First-principles data

- Mg5NiPd2In2 [P4/mbm]: DFT-r2SCAN volume 18.7 Å³ per atom
- ordered W0.5Mo0.5Cr [P4/mmm]: DFT-r2SCAN reflectance (450 nm) 59 %, reflectance (550 nm) 61 %, reflectance (633 nm) 59 %, reflectance (650 nm) 58 %
- CuAu-type In0.5Ga0.5As, complex of a Si-on-In substitution and a Zn-on-Ga substitution (Si_In–Zn_Ga), ordered alloy phase: DFT-r2SCAN binding energy (positive if they attract) (Si_In(+1) + Zn_Ga(-1) → Si_In–Zn_Ga(0)) 0.28 eV
- NaCaTlSi [F-43m]: rev-vdW-DF2 volume 24.5 Å³ per atom
- ordered Hg0.75Zn0.25S [P-43m]: r2SCAN+rVV10 and r2SCAN (remark: signs depend on the cell's orientation) piezoelectric strain coefficient (d14) 29.5 pC/N
- TiTa2Nb [Fm-3m]: DFT-r2SCAN interband ε2 (3 eV) 17, interband ε2 (5 eV) 14
- LiRhSe2 [P-3m1]: DFT-r2SCAN hole mass (harmonic mean over directions) 0.872 m_e
- NaRu2(P2O7)2 [P-1]: DFT-r2SCAN mean Bader basin volume (Na) 9.9 Å³, mean Bader basin volume (Ru) 11.2 Å³, mean Bader basin volume (P) 2.8 Å³, mean Bader basin volume (O) 15.1 Å³
- Sc4PdInAl2 [R-3m]: DFT-r2SCAN unscreened plasma energy of free electrons 3.23 eV, least unscreened plasma energy over polarisations 3.11 eV, lowest plasmon 13.33 eV, sunlight absorbed by an opaque piece 48 %, daylight through a 10 nm film 29 %, width of hyperbolic range 0.00 eV
- Ag2GaBO4 [I-4], Ag-on-Ga antisite defect (Ag_Ga), atomic chemical potentials pinned by the products of host decomposition: r2SCAN with HSE06 band edges formation energy with Fermi level at valence band top (charge -1) 2.58 eV, formation energy with Fermi level at valence band top (charge -2) 4.83 eV
- GaP(100)/AgAlSe2(101): r2SCAN+rVV10 work of separation 0.81 J/m², shortest distance across 2.31 Å, interface dipole -0.23 eV
- Zr2Ni4ZnAl [P-3m1]: DFT-r2SCAN elastic constant (C11) 246 GPa, elastic constant (C12) 126 GPa, elastic constant (C13) 111 GPa, elastic constant (C33) 242 GPa, elastic constant (C44) 56.1 GPa, elastic constant (C14) 6.5 GPa